First-principles data

crystal, symmetry, theory, result
RhSbO4, "Cmmm, orthorhombic", HSE06, volume of the conventional unit cell 131.8 Å³; number of formula units Z 2; volume per atom 10.98 Å³
Sn2TiS3Se3, "P3m1, trigonal", optB88-vdW, unit cell volume 216.8 Å³; number of atoms in the cell 9
InNi4Tm, "F-43m, cubic", r2SCAN, cell volume (24 atoms) 333.1 Å³
ordered Sr0.5Ca0.5TiO3, "R3m, rhombohedral", PBEsol, "conventional cell volume (hexagonal axes, 30 atoms) 350.3 Å³; volume per atom 11.68 Å³"
SnTiHfSiO8, "I-4m2, tetragonal", PBE+U+D3(BJ)-ATM, unit-cell volume 277.0 Å³; number of formula units Z 2
Re2SiGe, P21, r2SCAN+SOC, volume of the unit cell 113.1 Å³; number of atoms in the cell 8
ordered Cd0.4Hg0.6Te, "I-4m2, tetragonal", PBEsol, volume of the unit cell (20 atoms) 689.6 Å³
Ga3Ni2Ca, "Cmcm, orthorhombic", r2SCAN, cell volume 387.6 Å³; number of formula units Z 4
Sc4Zr2Cu8Be12Zn3, C2/m, r2SCAN, unit-cell volume (Z = 2) 719.8 Å³; volume per atom 12.41 Å³
LiAg4I5, "R-3m, rhombohedral", BEEF-vdW, "unit cell volume (hexagonal axes, 30 atoms) 902.6 Å³"
BiUTe, P4/nmm, r2SCAN+rVV10, conventional cell volume (Z = 2) 183.3 Å³
Ti6N, "P-31c, trigonal", r2SCAN, volume of the conventional unit cell (14 atoms) 215.0 Å³; volume per atom 15.36 Å³
FeLaGe3, "Cmmm, orthorhombic", r2SCAN, volume of the unit cell (Z = 4) 405.0 Å³
SrAg2SiTe4, "I222, orthorhombic", r2SCAN, volume of the conventional unit cell (16 atoms) 496.0 Å³
In2SeS, P-6m2, PBE+D3, unit cell volume (8 atoms) 228.4 Å³
InBiAu, "F-43m, cubic", rSCAN, unit cell volume (Z = 4) 321.2 Å³; volume per atom 26.77 Å³
CdLiSb2, "P4/mmm, tetragonal", r2SCAN, volume of the conventional unit cell 93.84 Å³; number of atoms in the cell 4; volume per atom 23.46 Å³
AlVF5, "Immm, orthorhombic", MACE-MPA-0 (machine-learned potential), volume of the unit cell (Z = 2) 174.5 Å³
Ag2Ti, "P4/nmm, tetragonal", r2SCAN, unit cell volume 103.4 Å³; number of formula units Z 2
Pt2FeMn, "I4/mmm, tetragonal", r2SCAN, unit-cell volume (Z = 2) 115.9 Å³
PtNiBa2, "R3m, rhombohedral", r2SCAN+rVV10, "volume of the conventional unit cell (hexagonal axes, 12 atoms) 412.2 Å³"
CsCl-type RhY, -, rVV10, unit cell volume (2 atoms) 41.22 Å³; volume per atom 20.61 Å³
CdHgTe2, P-4m2, PBE+D3, conventional cell volume 141.9 Å³; number of formula units Z 1
OsLi2O4, "P-1, triclinic", r2SCAN+rVV10, cell volume V (Z = 2) 144.1 Å³; volume per atom 10.29 Å³